crystal & space group & case & functional & remark & result \\
\hline
GeMoF$_6$ & R$\bar{3}$ & - & GGA-PBEsol & - & electronic DOS in a window of about ±0.2 eV centered on the Fermi energy 0.879 states/eV per atom; spin polarization near the Fermi level 100 %; Voigt–Reuss–Hill shear modulus 11.28 GPa; E$_{Hill}$ 24.36 GPa; elastic stiffness constant C$_{11}$ 21.71 GPa; elastic stiffness constant C$_{12}$ -5.99 GPa \\
PdSn & P213 & - & HSE06 hybrid DFT & - & electronic DOS in a window of about ±0.2 eV centered on the Fermi energy 0.205 states/eV per atom \\
CaAuZn3 & I4mm & (100) surface, 4.1 Å film & WC & doubtful & electronic DOS in a window of about ±0.2 eV centered on the Fermi energy 0.467 states/eV per atom \\
Co$_2$MnLa & R$\bar{3}$m & - & optB86b-vdW & - & electronic DOS in a window of about ±0.2 eV centered on the Fermi energy 1.335 states/eV per atom; mean Fermi speed 2.124 10⁵ m/s; spin polarization near the Fermi level -51.94 %; largest atomic spin magnetic moment 2.536 μB \\
CuVN & P4/nmm & at p = 12 GPa & LAK & - & electronic DOS in a window of about ±0.2 eV centered on the Fermi energy 0.497 states/eV per atom \\
CrV$_2$Ti & Fm$\bar{3}$m & - & HISS & - & electronic DOS in a window of about ±0.2 eV centered on the Fermi energy 1.245 states/eV per atom; mean Fermi speed 4.053 10⁵ m/s; elastic stiffness constant C$_{11}$ 224.7 GPa; elastic stiffness constant C$_{12}$ 196.3 GPa; elastic stiffness constant C$_{44}$ -152.5 GPa \\
CuFeZr$_3$ & C2/m & (100) facet, 15.7 Å thick layer & HSE06 hybrid DFT & - & electronic DOS in a window of about ±0.2 eV centered on the Fermi energy 0.614 states/eV per atom \\
Ir$_3$Cu$_3$V$_2$ & P$\bar{6}$m2 & in the V$_2$Ru$_3$Ir$_3$ lattice & LDA (VWN) & - & electronic DOS in a window of about ±0.2 eV centered on the Fermi energy 0.742 states/eV per atom \\
Ca3WN3 & P63/m & (0001) surface, 10.0 Å film & GGA-PBEsol & - & electronic DOS in a window of about ±0.2 eV centered on the Fermi energy 0.450 states/eV per atom \\
Ti2S & P-3m1 & - & r²SCAN-L & - & electronic DOS in a window of about ±0.2 eV centered on the Fermi energy 0.436 states/eV per atom \\
AuCu5Sn2 & Amm2 & - & vdW-DF-cx & doubtful & electronic DOS in a window of about ±0.2 eV centered on the Fermi energy 0.268 states/eV per atom \\
AlGa$_3$Ca & I4mm & at p = 2 GPa & HSE06 hybrid DFT & - & electronic DOS in a window of about ±0.2 eV centered on the Fermi energy 0.156 states/eV per atom \\